In experiments on ZnSe (F-43m), the standard entropy is 16.8 cal/(mol K) (298 K). Calculations on wurtzite ZnSe (space group P63mc) with PBEsol yield an entropy at 298.15 K of 72.80 J/(mol K).
With PBEsol, we obtain for KLiS (space group P4/nmm) an entropy at 298.15 K of 86.82 J/(mol K).
With PBEsol, we obtain for InGaAlP3 (space group Imm2) a lowest optical phonon at the zone centre (negative if imaginary) of 72.44 cm⁻¹, a mean electronic relative permittivity of 10.05, a mean linear thermal expansion coefficient at 300 K of 3.567 10⁻⁶/K, a mean Grüneisen parameter at 300 K of 0.511, a heat capacity at constant pressure at 300 K of 130.62 J/(mol K) and an entropy at 298.15 K of 161.88 J/(mol K).
With r2SCAN+rVV10, harmonic, we obtain for K6CaTeSe3 (space group P63mc) (element: K) a ratio of the lowest phonon gap's upper edge to its lower (1 if there is no gap) by r2SCAN of 1.17, a zero-point energy by r2SCAN of 20.2 meV per atom, a vibrational entropy at 298 K by r2SCAN of 490 J/(mol K), a mean frequency of K's vibrations by r2SCAN of 104 cm⁻¹, a mean force constant of K by r2SCAN with dispersion forces of 28 N/m and a root-mean-square displacement of K along one axis at 0 K by r2SCAN of 0.07 Å.
With PBEsol, we obtain for CuMgPdSn (space group F-43m) a lowest optical phonon at the zone centre (negative if imaginary) of 93.29 cm⁻¹, a mean linear thermal expansion coefficient at 300 K of 21.59 10⁻⁶/K, a mean Grüneisen parameter at 300 K of 2.896, a heat capacity at constant pressure at 300 K of 101.44 J/(mol K) and an entropy at 298.15 K of 162.36 J/(mol K).
Calculations on NaLa2PS2 (space group P63/mmc) (element: Na) with PET-MAD, harmonic, at constant volume, on a structure that the potential relaxed and DFT didn't yield a harmonic heat capacity at 298 K by a learned potential of 142.2 J/(mol K).
Measurements on KMgCl3 (phase not stated) find a melting point of 487 °C. With PET-MAD corrected by r2SCAN+rVV10, by thermodynamic integration, we obtain for orthorhombic potassium magnesium chloride (KMgCl3) a melting point of 831 K, a heat of fusion by a potential corrected by DFT of 47.5 kJ/mol and a change of volume on melting by a potential corrected by DFT of 25.3 %.
With PET-OMAD-S (machine-learned potential), we obtain for Zr3InN4 (space group Pm-3m) a mean linear thermal expansion coefficient at 300 K of 7.184 10⁻⁶/K, a mean Grüneisen parameter at 300 K of 1.702, a heat capacity at constant pressure at 300 K of 163.92 J/(mol K) and an entropy at 298.15 K of 165.52 J/(mol K).